{"compound": "La4Rh2Au5", "space_group": "No. 10", "method": "r²SCAN", "elastic tensor component C46 [GPa]": 3.1}
{"compound": "Ti5InSb2", "space_group": "No. 140", "method": "r²SCAN", "elastic tensor component C11 [GPa]": 229, "elastic tensor component C12 [GPa]": 98.6, "elastic tensor component C13 [GPa]": 56.4, "elastic tensor component C33 [GPa]": 213, "elastic tensor component C44 [GPa]": 50.7, "elastic tensor component C66 [GPa]": 81.7}